First-principles data

CaRu6P4 (P-6m2, hexagonal) by r2SCAN meta-GGA => magnetic moment 0.00 μB per formula unit